Calculated properties

DFT-PBE predicts that Ce2YLuO6 (space group Pm) (remark: another spin order may be lower) has a total spin moment per formula unit of 2.0 μB. DFT-r2SCAN predicts that dicobalt germanide (space group Pnma) has a total spin moment per formula unit of 1.70 μB. revPBE+D3 gives L12-ordered Pt3Cr a total spin moment per formula unit of 2.67 μB. DFT-r2SCAN gives Pt4Lu5 (space group Pnma) a total spin moment per formula unit of 0.00 μB. DFT-r2SCAN gives Ni10LaSi2 (space group Immm) a total spin moment per formula unit of 1.46 μB. DFT-r2SCAN gives Bi2Zr10CaSrN5 (space group P-4m2) a total spin moment per formula unit of 0.00 μB. DFT-r2SCAN predicts that KTlCr2Se4 (space group P2/m) has a total spin moment per formula unit of 6.0 μB. DFT (LDA) gives RuCr3Nb2Mn2 (space group Pmmm) (remark: doubtful; another spin order may be lower) a total spin moment per formula unit of 2.10 μB. DFT-r2SCAN gives CuBa2LiP2 (space group Pnma) a total spin moment per formula unit of 0.00 μB. r²SCAN+rVV10 predicts that Sn4CdTe5 (space group Immm) has a total spin moment per formula unit of 0.00 μB. r²SCAN+rVV10 predicts that NiP2Se7 (space group C2/m) has a total spin moment per formula unit of 0.00 μB. DFT-r2SCAN predicts that Ru2Ba5O10 (space group P63/mmc) has a total spin moment per formula unit of 0.00 μB.